DFT results

r2SCAN+rVV10 predicts that Ba2BiSb2 (space group P4/mbm, tetragonal) has a computed bandgap of 0.0 eV.

DFT-r2SCAN gives ordered Ba0.5Sr0.5NiAs2 (space group Amm2, orthorhombic) a plasma frequency ωp of 3.34 eV, an rms Fermi velocity ⟨v_F²⟩^(1/2) of 5.01 ×10⁵ m/s, a product of electrical resistivity ρ and carrier mean free path λ of 23.9 ×10⁻¹⁶ Ω m², a minimum plasma frequency of 2.03 eV, a highest plasma frequency ωp in any direction of 4.09 eV and a figure of merit ρλ along the optimal transport axis of 17.0 ×10⁻¹⁶ Ω m².

r2SCAN+U predicts that Co2O12S3 (space group R-3c, rhombohedral) has an energy above the convex hull of 42 meV atom⁻¹ and a ρ_calc of 3.09 g/cm^3.

DFT-r2SCAN gives CeH4Ru (space group Cmcm, orthorhombic) a magnetisation μ0M of 0.23 T.

DFT-r2SCAN gives Ti10PtSb5 (space group I422) (remark: metallic, and in good metals electrons carry most of the heat) a ratio of bulk modulus to shear modulus of 1.98, a longitudinal acoustic velocity of 5.53 km/s, a transverse wave speed cT of 3.04 km/s, a vm of 3.39 km/s, a T_Debye of 384 K and a minimum lattice thermal conductivity of 0.94 W/(m K).

DFT-r2SCAN predicts that AuMg2Pd (space group Fm-3m, cubic) has a bulk elastic modulus of 100 GPa.

DFT-PBEsol predicts that GeHfO8Zr2 (space group Cmmm, orthorhombic) has a Debye characteristic temperature from elastic data of 579.3 K.

DFT-r2SCAN predicts that amorphous Si0.8Tm0.2O1.9 on In2AsP (remark: a learned potential made the glass; this method failed its lab check) has an insulator mass density ρ of 3.368 g/cm^3 and an ε_inf (insulator) of 2.357.

DFT-r2SCAN gives RbO2Cl (space group Cmcm) (on the lattice of KO2Cl) a lowest q = 0 optical phonon frequency ν_opt (minus sign if imaginary) of 39.37 cm⁻¹, a ⟨ε∞⟩ of 2.640 and a mean long-wavelength refractive index of 1.625.

r2SCAN+U predicts that FeO24Sb3V6 (space group R3, rhombohedral) has a computed dE_g^dir/d ln V of -1.47 eV, a logarithmic derivative of the magnetic moment with respect to volume of 0.00 and a K of 33.6 GPa.

r2SCAN+rVV10 predicts that Br4DyGdH2 (space group P-6m2, hexagonal) (remark: 4f levels left out) has an energy above the convex hull of 1 meV atom⁻¹, a ρ_calc of 5.99 g/cm^3 and a M_tot (excl. Dy 4f) of 0.00 μB per formula unit.

DFT-r2SCAN gives the (0001) AlN2Zr4 surface (space group P63/mmc, hexagonal) a surface formation energy of 2.0 J/m².

HSE06 + SOC gives PtSnSe4 (space group C2/m) an undoped electrical conductivity over relaxation time at 600 K of 0.00042 ×10¹⁸ per Ω m s and an undoped electrical conductivity over relaxation time at 900 K of 0.020 ×10¹⁸ per Ω m s.

r2SCAN+rVV10 shifted to the HSE06 gap gives LaGaSe2 (space group C2) a computed excess of the optical onset over the energy gap of 1.15 eV, a photon energy at which the direct absorption coefficient reaches 10 μm⁻¹ of 1.82 eV, a linear absorption coefficient (direct transitions, 589 nm) of 20 per μm and an ideal PCE at 0.5 μm absorber thickness (direct transitions only) of 4.4 %.

DFT-r2SCAN predicts that Heusler AlAu2Mn has a bulk elastic modulus of 134 GPa.

DFT-r2SCAN predicts that Ba5MgAg4 (space group P4/mmm) has a reflection dip wavelength λ_dip of 660 nm and a reflectance at the local minimum of the reflection spectrum of 26 %.